Compound & Symmetry & Method & Result \\
\hline
TiTaMn₄ & F4̄3m & r2SCAN & largest spin moment within a sphere 2.23 μB; best other order less best altermagnet -17 meV per magnetic atom \\
Ti7Co6 & R-3m & r2SCAN & largest spin moment within a sphere 0.42 μB \\
Sr₂FePt₄Ge₃ & P4̄m2 & r2SCAN & largest spin moment within a sphere 3.25 μB \\
Ag₃O₂(CO₃)₂ & P2₁/c & r2SCAN & largest spin moment within a sphere 0.17 μB; best other order less best altermagnet -3.9 meV per magnetic atom \\
CoIrCuGe & F-43m & r2SCAN & largest spin moment within a sphere 1.46 μB \\
Cs₂RuTe₃O₁₂ & R3̄m & r2SCAN & largest spin moment within a sphere 1.14 μB \\
NbCr₂B₄ & Immm & r2SCAN & largest spin moment within a sphere 1.70 μB \\
CoRuRh₄ & Pmmm & r2SCAN & largest spin moment within a sphere 2.16 μB \\
Ba₂AgNpS₅ & Cmc2₁ & r²SCAN+rVV10 & largest spin moment within a sphere 2.47 μB; mean spin splitting in the top 1 eV of filled states 0.009 eV; mean spin splitting in the bottom 1 eV of empty states 0.001 eV; best other order less best altermagnet 1.6 meV per magnetic atom \\
BiFe(BO₃)₂ & R3̄ & r²SCAN+U & largest spin moment within a sphere 4.07 μB \\
VCo₂Ga₃ & P4/mmm & r2SCAN & largest spin moment within a sphere 1.71 μB \\
Ag2MnSnS4 & Pmn21 & r2SCAN & largest spin moment within a sphere 4.18 μB; best other order less best altermagnet -4.6 meV per magnetic atom \\